Compound, Symmetry, Case, Theory, Result
Pt3TiTeSe7, Cm, +1.6% biaxial strain in the (001) plane, r2SCAN+D3(BJ), maximum distance from Te to its first-shell neighbors 2.887 Å; strain along the (001) plane normal -0.894 %
orthorhombic Ag2SiTe3, #44, uniaxial strain ∥ [100]: +0.75%, r2SCAN, maximum distance from Te to its first-shell neighbors 2.800 Å